{"formula": "Pt3Ga2GeSi3", "sg": "Pcca, orthorhombic", "xc": "r2SCAN", "cell volume [Å³]": 586.4, "number of atoms in the cell": 36}
{"formula": "KAg3Te3", "sg": "Fmmm", "xc": "r2SCAN+rVV10", "unit cell volume (56 atoms) [Å³]": 1695}
{"formula": "Zr5MnRh4", "sg": "P4/mmm", "xc": "PBEsol", "cell volume (10 atoms) [Å³]": 168.7}
{"formula": "KBr3", "sg": "R-3m", "xc": "r2SCAN+rVV10", "volume of the conventional unit cell (hexagonal axes, 12 atoms) [Å³]": 380.2}
{"formula": "mercury platinum iodide HgPt2I6", "sg": "P1, triclinic", "xc": "r2SCAN", "conventional cell volume (9 atoms) [Å³]": 354.5}
{"formula": "Sc-Rh-Ni compound Sc3RhNi2", "sg": "P4/mmm, tetragonal", "xc": "vdW-DF", "unit cell volume [Å³]": 99.21, "number of atoms in the cell": 6}
{"formula": "hafnium titanium oxide HfTi3O8", "sg": "Cmmm, orthorhombic", "xc": "PET-OMAD-S (machine-learned potential)", "unit cell volume (24 atoms) [Å³]": 259.7}
{"formula": "Ta-W-Co-Ru compound TaWCoRu5", "sg": "Immm, orthorhombic", "xc": "PBEsol", "cell volume V (Z = 2) [Å³]": 219.2}
{"formula": "Cs2InBiBr5Cl", "sg": "I4mm, tetragonal", "xc": "PBE", "volume of the conventional unit cell [Å³]": 840.1, "number of atoms in the cell": 20}
{"formula": "cadmium zinc sulfide CdZn2S3", "sg": "Imm2, orthorhombic", "xc": "optB86b-vdW", "cell volume V (Z = 2) [Å³]": 257.8}
{"formula": "Pt-Pb compound Pt2Pb5", "sg": "R-3m, rhombohedral", "xc": "r2SCAN", "unit cell volume (hexagonal axes) [Å³]": 566.5, "number of formula units Z": 3}
{"formula": "t-tellurium", "xc": "r2SCAN+rVV10", "cell volume V [Å³]": 102.8, "number of atoms in the cell": 3, "volume per atom [Å³]": 34.26}